Simulation summary

compound; space group; theory; maximum altermagnetic spin splitting [eV]; average altermagnetic spin splitting [eV]; energy by which the lowest altermagnetic ordering is favored over its best non-AM competitor [meV per magnetic atom]
Ba4Mn3O10; Cmce, #64; r2SCAN; 0.07; 0.008; -0.3